AuScY2C [#123] | r2SCAN meta-GGA | mean atoms-in-molecules (AIM) charge on Y 1.69 e | mean atoms-in-molecules (AIM) charge on Sc 1.53 e | mean atoms-in-molecules (AIM) charge on Au -2.55 e | mean atoms-in-molecules (AIM) charge on C -2.36 e
Hf4Co3Cu [Pmm2] | r2SCAN meta-GGA | mean atoms-in-molecules (AIM) charge on Hf 1.39 e | mean atoms-in-molecules (AIM) charge on Co -1.44 e | mean atoms-in-molecules (AIM) charge on Cu -1.24 e
SrCoSi [P4/nmm] | r²SCAN+rVV10 | mean atoms-in-molecules (AIM) charge on Sr 1.17 e | mean atoms-in-molecules (AIM) charge on Co -0.62 e | mean atoms-in-molecules (AIM) charge on Si -0.55 e
VTaBa2O6 [#139] | r²SCAN+U | mean atoms-in-molecules (AIM) charge on Ba 1.58 e | mean atoms-in-molecules (AIM) charge on Ta 2.94 e | mean atoms-in-molecules (AIM) charge on V 1.98 e | mean atoms-in-molecules (AIM) charge on O -1.35 e
MnHoO3 [#62] | r²SCAN+U | mean atoms-in-molecules (AIM) charge on Ho 2.20 e | mean atoms-in-molecules (AIM) charge on Mn 1.80 e | mean atoms-in-molecules (AIM) charge on O -1.33 e
Mn2WV3 [#123] | r2SCAN meta-GGA | mean atoms-in-molecules (AIM) charge on V 0.64 e | mean atoms-in-molecules (AIM) charge on W -0.88 e | mean atoms-in-molecules (AIM) charge on Mn -0.52 e
CrP4O12 [#2] | r²SCAN+U | mean atoms-in-molecules (AIM) charge on Cr 2.11 e | mean atoms-in-molecules (AIM) charge on P 3.87 e | mean atoms-in-molecules (AIM) charge on O -1.47 e
GdKCs2Br6 [#225] | r²SCAN+rVV10 | mean atoms-in-molecules (AIM) charge on Cs 0.89 e | mean atoms-in-molecules (AIM) charge on K 0.82 e | mean atoms-in-molecules (AIM) charge on Gd 2.00 e | mean atoms-in-molecules (AIM) charge on Br -0.77 e
Rb2Pa2PuTe6 [C2/m] | r²SCAN+rVV10 | mean atoms-in-molecules (AIM) charge on Rb 0.80 e | mean atoms-in-molecules (AIM) charge on Pa 1.89 e | mean atoms-in-molecules (AIM) charge on Pu 1.50 e | mean atoms-in-molecules (AIM) charge on Te -1.15 e
V2CoSe4 [#12] | r2SCAN meta-GGA | mean atoms-in-molecules (AIM) charge on Co 0.80 e | mean atoms-in-molecules (AIM) charge on V 1.37 e | mean atoms-in-molecules (AIM) charge on Se -0.88 e
VFeGaC [P-3m1] | r2SCAN meta-GGA | mean atoms-in-molecules (AIM) charge on V 1.21 e | mean atoms-in-molecules (AIM) charge on Fe 0.62 e | mean atoms-in-molecules (AIM) charge on Ga -0.35 e | mean atoms-in-molecules (AIM) charge on C -1.48 e
TiAl2CaO6 [#15] | r2SCAN meta-GGA | mean atoms-in-molecules (AIM) charge on Ca 1.63 e | mean atoms-in-molecules (AIM) charge on Al 2.58 e | mean atoms-in-molecules (AIM) charge on Ti 2.25 e | mean atoms-in-molecules (AIM) charge on O -1.51 e
Zn2SrBa2 [#127] | r2SCAN meta-GGA | mean atoms-in-molecules (AIM) charge on Ba 0.99 e | mean atoms-in-molecules (AIM) charge on Sr 0.79 e | mean atoms-in-molecules (AIM) charge on Zn -1.38 e
RbFeRu2O8 [C2/m] | r²SCAN+U | mean atoms-in-molecules (AIM) charge on Rb 0.91 e | mean atoms-in-molecules (AIM) charge on Fe 1.93 e | mean atoms-in-molecules (AIM) charge on Ru 2.15 e | mean atoms-in-molecules (AIM) charge on O -0.89 e
PtRu4V5 [#123] | r2SCAN meta-GGA | mean atoms-in-molecules (AIM) charge on V 1.12 e | mean atoms-in-molecules (AIM) charge on Ru -1.10 e | mean atoms-in-molecules (AIM) charge on Pt -1.18 e
EuRb2CsF6 [#12] | r2SCAN meta-GGA | mean atoms-in-molecules (AIM) charge on Cs 0.92 e | mean atoms-in-molecules (AIM) charge on Rb 0.91 e | mean atoms-in-molecules (AIM) charge on Eu 2.26 e | mean atoms-in-molecules (AIM) charge on F -0.83 e
LaGa [P212121] | r2SCAN meta-GGA | mean atoms-in-molecules (AIM) charge on La 1.15 e | mean atoms-in-molecules (AIM) charge on Ga -1.15 e
LaPdSbO6 [P312] | r2SCAN meta-GGA | mean atoms-in-molecules (AIM) charge on La 2.31 e | mean atoms-in-molecules (AIM) charge on Pd 1.53 e | mean atoms-in-molecules (AIM) charge on Sb 3.03 e | mean atoms-in-molecules (AIM) charge on O -1.14 e
AlTiO3 [P1] | r²SCAN+U | mean atoms-in-molecules (AIM) charge on Al 2.59 e | mean atoms-in-molecules (AIM) charge on Ti 2.04 e | mean atoms-in-molecules (AIM) charge on O -1.54 e
MnSnSbO6 [C2/c] | r²SCAN+U | mean atoms-in-molecules (AIM) charge on Mn 1.92 e | mean atoms-in-molecules (AIM) charge on Sn 2.56 e | mean atoms-in-molecules (AIM) charge on Sb 3.04 e | mean atoms-in-molecules (AIM) charge on O -1.25 e
Hf2ZrPd4As4 [Pm] | r2SCAN meta-GGA | mean atoms-in-molecules (AIM) charge on Hf 1.76 e | mean atoms-in-molecules (AIM) charge on Zr 1.67 e | mean atoms-in-molecules (AIM) charge on Pd -0.47 e | mean atoms-in-molecules (AIM) charge on As -0.83 e
Ni13Eu3B2 [#191] | r2SCAN meta-GGA | mean atoms-in-molecules (AIM) charge on Eu 1.32 e | mean atoms-in-molecules (AIM) charge on Ni -0.26 e | mean atoms-in-molecules (AIM) charge on B -0.31 e
Mo2GaRbO8 [#164] | r2SCAN meta-GGA | mean atoms-in-molecules (AIM) charge on Rb 0.90 e | mean atoms-in-molecules (AIM) charge on Ga 2.13 e | mean atoms-in-molecules (AIM) charge on Mo 2.74 e | mean atoms-in-molecules (AIM) charge on O -1.07 e
Ti6IrGa3 [P21/m] | r2SCAN meta-GGA | mean atoms-in-molecules (AIM) charge on Ti 0.99 e | mean atoms-in-molecules (AIM) charge on Ir -2.24 e | mean atoms-in-molecules (AIM) charge on Ga -1.23 e
Rh3Zr2Ca [#123] | r2SCAN meta-GGA | mean atoms-in-molecules (AIM) charge on Ca 1.30 e | mean atoms-in-molecules (AIM) charge on Zr 1.65 e | mean atoms-in-molecules (AIM) charge on Rh -1.53 e
Li2CrO4·2H2O [#19] | r2SCAN meta-GGA | mean atoms-in-molecules (AIM) charge on Li 0.91 e | mean atoms-in-molecules (AIM) charge on Cr 2.20 e | mean atoms-in-molecules (AIM) charge on O -1.08 e | mean atoms-in-molecules (AIM) charge on H 0.62 e
SnNiCoSc [#216] | r2SCAN meta-GGA | mean atoms-in-molecules (AIM) charge on Sc 1.48 e | mean atoms-in-molecules (AIM) charge on Co -0.50 e | mean atoms-in-molecules (AIM) charge on Ni -0.73 e | mean atoms-in-molecules (AIM) charge on Sn -0.25 e
Zn10Cu2La [#69] | r2SCAN meta-GGA | mean atoms-in-molecules (AIM) charge on La 1.37 e | mean atoms-in-molecules (AIM) charge on Cu -0.27 e | mean atoms-in-molecules (AIM) charge on Zn -0.08 e
Sn2ZnBaSe6 [#15] | r²SCAN+rVV10 | mean atoms-in-molecules (AIM) charge on Ba 1.50 e | mean atoms-in-molecules (AIM) charge on Zn 0.83 e | mean atoms-in-molecules (AIM) charge on Sn 1.27 e | mean atoms-in-molecules (AIM) charge on Se -0.81 e
Y4SnTe2S [Imma] | r²SCAN+rVV10 | mean atoms-in-molecules (AIM) charge on Y 1.68 e | mean atoms-in-molecules (AIM) charge on Sn -2.04 e | mean atoms-in-molecules (AIM) charge on Te -1.48 e | mean atoms-in-molecules (AIM) charge on S -1.71 e
Al2Yb [#227] | r2SCAN meta-GGA | mean atoms-in-molecules (AIM) charge on Yb 1.19 e | mean atoms-in-molecules (AIM) charge on Al -0.60 e
La2MgCrO6 [C2/m] | r²SCAN+U | mean atoms-in-molecules (AIM) charge on La 2.15 e | mean atoms-in-molecules (AIM) charge on Mg 1.75 e | mean atoms-in-molecules (AIM) charge on Cr 2.08 e | mean atoms-in-molecules (AIM) charge on O -1.35 e